* Ag3SiF8 (C222): HSE06 calculated energy band gap 0.0 eV